Simulation summary

When Ca2La4Hf2ON [I4/mmm] is calculated with DFT-r2SCAN, the unit cell volume (Z = 2) is 509.3 Å³ and the volume per atom is 25.46 Å³.

We ran DFT-PBE on tetragonal BaC2 [I4/mmm] and found that its unit cell volume is 139.9 Å³ and its number of atoms in the cell is 6.

We ran DFT-PBEsol on Cd2Sn2AsSb3 [C2] and found that its unit cell volume (16 atoms) is 521.7 Å³.

When hexagonal BaAgSi [P63/mmc] is calculated with HSE12s+SOC, the unit cell volume (Z = 2) is 170.4 Å³.

We ran DFT-r2SCAN on orthorhombic KNaCu2S2 [Pnnm] and found that its unit cell volume is 237.4 Å³ and its number of formula units Z is 2.

When tetragonal SnSi3 [P-4m2] is calculated with GFN1-xTB (tight binding), the unit cell volume is 96.37 Å³ and the number of formula units Z is 1.

We ran DFT-r2SCAN on tetragonal LaCeAl2O6 [I-42m] and found that its unit cell volume (20 atoms) is 216.4 Å³.

When orthorhombic La3NAs2 [Immm] is calculated with DFT-PBEsol, the unit cell volume (Z = 2) is 297.7 Å³.

When CaTaNO2 [I4/mcm] is calculated with DFT-r2SCAN, the unit cell volume (Z = 4) is 242.8 Å³ and the volume per atom is 12.14 Å³.

We ran SevenNet-0 (machine-learned potential) on hexagonal BaAl2O4 [P6322] and found that its unit cell volume is 215.8 Å³, its number of atoms in the cell is 14 and its volume per atom is 15.41 Å³.

When trigonal Sc4N3Br [P3m1] is calculated with DFT-r2SCAN, the unit cell volume (8 atoms) is 109.1 Å³.

When tetragonal La2Pt4Sb3As [P-4m2] is calculated with DFT-r2SCAN, the unit cell volume is 222.6 Å³, the number of formula units Z is 1 and the volume per atom is 22.26 Å³.

When monoclinic AsO2 [C2/c] is calculated with DFT-PBEsol, the unit cell volume is 251.0 Å³, the number of formula units Z is 8 and the volume per atom is 10.46 Å³.

We ran DFT-PBEsol on YAlBN3 [P3m1] and found that its unit cell volume (6 atoms) is 66.74 Å³ and its volume per atom is 11.12 Å³.

We ran DFT-PBEsol on NaSc2FeO6 [R-3] and found that its unit cell volume (hexagonal axes, 30 atoms) is 342.7 Å³.

We ran DFT (LDA) on rutile GeO2 and found that its unit cell volume (6 atoms) is 55.43 Å³.

We ran r2SCAN+rVV10 on β-SiB3 and found that its unit cell volume (64 atoms) is 649.6 Å³.

When cubic Ti2MoCo [Fm-3m] is calculated with PET-OMat-S (machine-learned potential), the unit cell volume (16 atoms) is 229.6 Å³.

When Mg2BiH [Pnma] is calculated with DFT-r2SCAN, the unit cell volume is 321.4 Å³ and the number of formula units Z is 4.

We ran DFT-PBEsol on tetragonal RbBaSb [P4/nmm] and found that its unit cell volume is 296.0 Å³, its number of atoms in the cell is 6 and its volume per atom is 49.33 Å³.

When fcc Ar is calculated with PET-OMAD-S+D3(BJ) (machine-learned potential), the unit cell volume (4 atoms) is 154.4 Å³.

When Tl2Te [P-3m1] is calculated with optB86b-vdW, the unit cell volume is 105.1 Å³ and the number of formula units Z is 1.

We ran MACE-MPA-0 (machine-learned potential) on rhombohedral Hf6NO [R-3] and found that its unit cell volume (hexagonal axes, 24 atoms) is 415.3 Å³.

When cubic Nb3AsN [Pm-3m] is calculated with rMS-RPBEl, the unit cell volume (5 atoms) is 74.40 Å³.